First-principles data

- LaCl2Br [R-3m]: DFT-LDA volume of the unit cell (hexagonal axes) 621.8 Å³, number of formula units Z 6, volume per atom 25.91 Å³
- AgCd3 [Pmmn]: r²SCAN unit cell volume (Z = 2) 158.6 Å³
- Li2HgBr4 [P-42m]: GGA-PBEsol cell volume (Z = 1) 197.8 Å³
- TiNb2O4 [P-1]: r2SCAN+U unit-cell volume (Z = 4) 340.2 Å³
- bismuth selenoiodide (BiSeI) [Pnma]: PBE+D3 volume of the conventional unit cell 383.4 Å³, number of formula units Z 4
- ZrTi3Ge4O12 [I4mm]: HSE cell volume V 524.8 Å³, number of formula units Z 2
- perovskite calcium manganate [Pnma]: r2SCAN+U conventional cell volume (Z = 4) 206.0 Å³
- Fe2SnPb [Imm2]: GGA-PBEsol unit cell volume 435.0 Å³, number of formula units Z 6
- PbSnSSe [R3m]: GGA-PBEsol unit cell volume (hexagonal axes) 311.6 Å³, number of formula units Z 3
- CdHgZnSe3 [P3m1]: GGA-PBE cell volume V 168.1 Å³, number of formula units Z 1, volume per atom 28.02 Å³
- LaPdGa2Ge [C2]: r²SCAN volume of the unit cell (Z = 2) 195.6 Å³
- CaTiN2 [P4/nmm]: r²SCAN unit-cell volume (8 atoms) 108.0 Å³, volume per atom 13.50 Å³